First-principles data

trigonal InScTe2 in P-3m1 by LDA → volume of the conventional unit cell (Z = 1) 113.5 Å³, volume per atom 28.38 Å³